{"compound": "ScGaMgO4", "space_group": "R3m", "method": "PBEsol", "cell volume (hexagonal axes) [Å³]": 236.1, "number of atoms in the cell": 21}
{"compound": "CaNi3", "space_group": "R-3m, No. 166", "method": "PBEsol", "cell volume (hexagonal axes) [Å³]": 194.8, "number of formula units Z": 3, "volume per atom [Å³]": 16.23}
{"compound": "Al3BNP3", "space_group": "Cm, No. 8", "method": "r2SCAN+D4", "cell volume [Å³]": 247.8, "number of formula units Z": 2}
{"compound": "Hf2GaC", "space_group": "P63/mmc, No. 194", "method": "PBEsol", "cell volume [Å³]": 127.3, "number of formula units Z": 2}
{"compound": "BaLiBiTe3", "space_group": "P21/m", "method": "PET-MAD-S 1.6 (machine-learned potential)", "cell volume (12 atoms) [Å³]": 422.7}
{"compound": "Lu2O3", "space_group": "Pnma", "method": "PBEsol", "cell volume [Å³]": 234.9, "number of atoms in the cell": 20, "volume per atom [Å³]": 11.75}
{"compound": "SnGeSi2O8", "space_group": "Pmmm", "method": "PBE", "cell volume [Å³]": 115.8, "number of formula units Z": 1, "volume per atom [Å³]": 9.653}
{"compound": "Cd2AsCl", "space_group": "P3m1", "method": "PBEsol", "cell volume (4 atoms) [Å³]": 115.0}
{"compound": "In4P2AsSb", "space_group": "P-4m2, No. 115", "method": "PBE+D3(BJ)", "cell volume [Å³]": 230.4, "number of formula units Z": 1}
{"compound": "As3POS5", "space_group": "Cm", "method": "r2SCAN+D4", "cell volume [Å³]": 502.6, "number of formula units Z": 2}
{"compound": "tusionite (MnSn(BO3)2)", "method": "HSE06", "cell volume (hexagonal axes, Z = 3) [Å³]": 303.6}
{"compound": "MgB2Cl8", "space_group": "P-3m1, No. 164", "method": "PET-OMat-S+D3(BJ) (machine-learned potential)", "cell volume (Z = 1) [Å³]": 269.9}
{"compound": "ZrSe2", "space_group": "R-3m", "method": "rVV10", "cell volume (hexagonal axes) [Å³]": 240.8, "number of atoms in the cell": 9, "volume per atom [Å³]": 26.75}
{"compound": "SrLaF5", "space_group": "P4/mmm, No. 123", "method": "r2SCAN", "cell volume [Å³]": 100.4, "number of atoms in the cell": 7}
{"compound": "ordered Sr0.4Ca0.6O", "space_group": "C2/m, No. 12", "method": "r2SCAN", "cell volume [Å³]": 303.0, "number of atoms in the cell": 20}
{"compound": "YScO2(O2)", "space_group": "Cm, No. 8", "method": "r2SCAN", "cell volume (Z = 2) [Å³]": 140.6}
{"compound": "C16H8Br8GaS4Se8", "space_group": "C2/c", "method": "r2SCAN+D3(BJ)-ATM", "cell volume [Å³]": 3415, "number of formula units Z": 4, "volume per atom [Å³]": 18.97}
{"compound": "NaNi3O5", "space_group": "Pnma, No. 62", "method": "r2SCAN", "cell volume [Å³]": 355.0, "number of formula units Z": 4}
{"compound": "Ni3O4", "space_group": "Cmmm, No. 65", "method": "PBEsol", "remark": "not the ground state; doubtful", "cell volume [Å³]": 130.7, "number of formula units Z": 2}
{"compound": "YRh4ZnAl2", "space_group": "P4/mmm, No. 123", "method": "r2SCAN", "cell volume (8 atoms) [Å³]": 118.6, "volume per atom [Å³]": 14.82}
{"compound": "NiPbCl6", "space_group": "R-3", "method": "PBEsol", "cell volume (hexagonal axes) [Å³]": 555.8, "number of atoms in the cell": 24, "volume per atom [Å³]": 23.16}
{"compound": "SrAl2As2", "space_group": "R-3m", "method": "vdW-DF3-opt2", "cell volume (hexagonal axes) [Å³]": 371.9, "number of formula units Z": 3}
{"compound": "Mg3HgSSe3", "space_group": "Pm, No. 6", "method": "PBEsol", "cell volume [Å³]": 207.1, "number of formula units Z": 1, "volume per atom [Å³]": 25.88}
{"compound": "Bi2Ta6O19", "space_group": "P63/mcm", "method": "r2SCAN", "cell volume (54 atoms) [Å³]": 693.9, "volume per atom [Å³]": 12.85}
{"compound": "Yb3B5O12", "space_group": "Pmna, No. 53", "method": "r2SCAN", "cell volume [Å³]": 729.6, "number of atoms in the cell": 80, "volume per atom [Å³]": 9.120}
{"compound": "CsLiCd3O4", "space_group": "Cm", "method": "MACE-MPA-0 (machine-learned potential)", "cell volume (18 atoms) [Å³]": 305.2}
{"compound": "In2Ge2O7", "space_group": "Fd-3m", "method": "r2SCAN", "cell volume (Z = 8) [Å³]": 928.2}
{"compound": "ZrTiAl", "space_group": "P63/mmc, No. 194", "method": "r2SCAN", "cell volume (6 atoms) [Å³]": 111.2, "volume per atom [Å³]": 18.54}
{"compound": "CaHf(BO3)2", "space_group": "R-3, No. 148", "method": "PBE0", "cell volume (hexagonal axes, Z = 3) [Å³]": 339.0, "volume per atom [Å³]": 11.30}
{"compound": "HfZr2NbS8", "space_group": "Pmm2, No. 25", "method": "PBEsol", "cell volume [Å³]": 277.8, "number of formula units Z": 1, "volume per atom [Å³]": 23.15}
{"compound": "MgGa2N2", "space_group": "R-3m", "method": "r2SCAN", "cell volume (hexagonal axes, Z = 3) [Å³]": 174.3}
{"compound": "ZnB6N6", "space_group": "Cm, No. 8", "method": "r2SCAN", "cell volume [Å³]": 1963, "number of formula units Z": 10}